Calculated properties

- amorphous Si59Zn26B15 oxide: r²SCAN with HSE06's shift (remark: a learned potential made the glass) calculated E<sub>g</sub> (Tauc) 5.137 eV, index of refraction at 633 nm 1.538
- amorphous SiO<sub>2</sub>/In<sub>2</sub>O<sub>3</sub>-doped SnO<sub>2</sub> (19.9 mol% SiO<sub>2</sub> and 4.7 mol% In<sub>2</sub>O<sub>3</sub>): r²SCAN with HSE06's shift (remark: a learned potential made the glass) calculated E<sub>g</sub> (Tauc) 2.559 eV, index of refraction at 633 nm 1.974